| Compound | Symmetry | Case | Theory | Result |
|---|---|---|---|---|
| monoclinic C11H11F2NO3 | P2_1, No. 4 | - | r2SCAN with spin–orbit coupling | valence spin splitting 0.00 meV; conduction spin splitting 0.00 meV |
| monoclinic La5Pt5Au2 | C2/m, No. 12 | - | r²SCAN | permittivity at 633 nm (ε1) 3.0; permittivity at 633 nm (ε2) 13 |
| tetragonal VAu3 | P4/nmm, No. 129 | - | r²SCAN | lowest optical phonon at the zone centre (negative if imaginary) 43.54 cm⁻¹ |
| monoclinic La3Y4S8 (001) | C2/m, No. 12 | S-terminated, with La3YS2 beneath | r²SCAN | work function 1.90 eV |
| Tl5GaS4 | Pmmn | - | r2SCAN+rVV10 | formation energy -0.51 eV/atom |
| Cmcm YGe(010) on R3m CsGeI3(11-20) | - | - | r2SCAN+rVV10 | shortest distance across 2.41 Å; interface dipole -2.23 eV |
| YFe4B2 | Cmmm | - | r²SCAN | mean Bader basin volume (Y) 13.0 Å³; mean Bader basin volume (Fe) 11.6 Å³; mean Bader basin volume (B) 11.6 Å³ |
| tetragonal AgInTe2 (silver indium telluride) | P-4m2, No. 115 | temperature: 300 K | r2SCAN+rVV10 | frequency below which heat is carried in 100 nm grains (50%) 34 cm-1; frequency below which heat is carried in 100 nm grains (90%) 81 cm-1 |
| β-lithium stannate | - | - | r²SCAN | vibrational free energy (50 K) 65 meV/atom; vibrational free energy (100 K) 64 meV/atom; vibrational free energy (200 K) 56 meV/atom; vibrational free energy (298 K) 40 meV/atom; vibrational free energy (600 K) -43 meV/atom; vibrational free energy (1000 K) -210 meV/atom |
| rhombohedral Ca2BN2Cl | R-3m, No. 166 | - | r2SCAN shifted to the HSE06 gap | refractive index at 589 nm (across c) 1.83; refractive index at 589 nm (along c) 1.99 |
| La2Co3PtAs4 | P-4m2 | - | r²SCAN | mean Bader basin volume (La) 20.0 Å³; mean Bader basin volume (Co) 12.9 Å³; mean Bader basin volume (Pt) 21.0 Å³; mean Bader basin volume (As) 18.6 Å³ |
| rhombohedral Ti2SnN | R3m, No. 160 | - | HSE | density of states within about 0.2 eV of the Fermi level 0.445 states/eV per atom; mean Fermi velocity 4.869 10⁵ m/s |